| formula | space group | case | theory | remark | result |
|---|---|---|---|---|---|
| CsReBr6 | C2/c | - | r2SCAN+rVV10 | - | modulus of the Re atomic spin moment with SO coupling 1.37 μB; total spin moment M_spin with spin–orbit coupling (SOC) 1.95 μB per formula unit |
| SrZn2N2 | C2/m | - | r2SCAN | - | energy offset between the first and second valence bands 0.00 eV |
| a-B2O3-ZnO-Al2O3-CaO (molar ratio 32.6:31.9:12.3:23.2) | - | - | r2SCAN+rVV10 | a learned potential made the glass | average BEC of Al 2.69 e; average BEC of B 2.11 e; average BEC of Ca 2.38 e; average BEC of O -1.71 e; average BEC of Zn 2.03 e |
| Nb3Ge(100) (Pm-3n) deposited on ZrO2(100) (Pca2_1) | - | - | r2SCAN+rVV10 | - | minimum distance across the interface d_min 2.19 Å; interface dipole -0.333 eV |
| Mn2Sb2S5 | C2/m | - | r2SCAN+rVV10 | - | ΔHf -0.59 eV/atom |
| K2NaPu3O12 | R-3m | - | r2SCAN+U | - | fully spin-polarised energy range at the top of the valence band 0.08 eV; spin splitting between the conduction band edges 0.10 eV |
| TbNiRhAs2 | P4/nmm | (103) surface, no spin | r2SCAN | - | E_surf 1.08 J m-2 |
| RbScO2 | R-3m | - | PBEsol | - | lowest zone-centre optic mode frequency (negative when imaginary) 92.60 cm-1; lattice thermal conductivity at 300 K, averaged over x, y and z 7.407 W/mK; lattice contribution to the thermal conductivity normal to the c axis at 300 K 8.536 W/mK; c-axis phonon thermal conductivity κph at T = 300 K 5.148 W/mK; average lattice thermal conductivity of the isotopically pure crystal at 300 K 7.450 W/mK |
| NaLiCuPS4 | I-4 | -0.8% biaxial strain in the (001) plane | CHGNet 0.3.0 (machine-learned potential) | - | cell volume per atom 20.3 Å3/atom |
| hexagonal GeSb2Te4 | R-3m | - | r2SCAN+rVV10 | - | average Bader charge of Ge 0.44 e; average Bader charge of Sb 0.59 e; average Bader charge of Te -0.41 e |
| Cd3Se2Te | Pmm2 | - | Stillinger-Weber (force field) | - | cell volume per atom 29.7 Å3/atom |
| Cs3SrZn2F9 | P-3m1 | - | r2SCAN | - | me* in the ab plane 0.48 m0; electron effective mass me* along the c direction 0.59 m0 |
| TaRu3 | R-3m | (10-11)-oriented surface, 2 Ru termination above TaRu | r2SCAN | - | electron work function 4.57 eV |
| Pb4CdTe5 | I4/mmm | - | HSE06 | - | photon energy at which the absorption coefficient reaches 10 μm⁻¹ 1.608 eV; reflectance at 589 nm 62.20 %; RI at 589 nm 6.249; 589 nm extinction coefficient 3.685; RI at 193 nm 1.252; 193 nm extinction coefficient 1.366 |
| AgSeO2F | P2_1/m | - | PBEsol0 | - | theoretical lowest direct band-gap energy E_dir 4.718 eV |
| LiMnGeO4 | Imma | - | r2SCAN+U | - | electron band mass 2.30 m0 |
| RbO2 | Immm | - | r2SCAN | - | separation of the valence-band edges of the two spin channels 0.59 eV |
| YbGa2 | P6_3/mmc | - | r2SCAN | - | average imaginary part of the interband relative permittivity (800–2500 nm) 29 |
| Tl2Se3 | C2/c | conduction electrons | HSE06 + spin-orbit coupling | - | (PF/τ)_max (300 K) 12 ×10¹⁰ W/(m K² s); (PF/τ)_max (600 K) 37 ×10¹⁰ W/(m K² s); (PF/τ)_max (900 K) 64 ×10¹⁰ W/(m K² s) |
| CoPd4Ni2Cu | P4mm | -1% (001) biaxial strain | PBEsol | - | cell volume per atom 12.7 Å3/atom |
| Sc3Zn2In3 | P-62m | - | r2SCAN | - | average Bader charge of Sc 1.43 e; average Bader charge of Zn -1.08 e; average Bader charge of In -0.71 e |
| In2Al2SbAs3 | P-4m2 | -0.75% [001] uniaxial strain | LDA | without LO-TO splitting | highest Γ-point phonon frequency 353 cm-1 |
| Sc3SbO7 | C2221 | - | HSE06 | - | theoretical minimum direct band gap 5.38 eV; theoretical E_gap with SO coupling 5.22 eV; theoretical lowest direct energy gap with spin–orbit effects 5.38 eV |
| YOF | Pnma | substitutional C on the O site | HSE06 | - | transition level (4+/2+) above Ev 2.82 eV; transition level (4+/2+) below Ec 3.84 eV; double donor level (2+/+) above Ev 2.87 eV; double donor level (2+/+) below Ec 3.79 eV; double acceptor level (−/2−) above Ev 4.26 eV; double acceptor level (−/2−) below Ec 2.39 eV |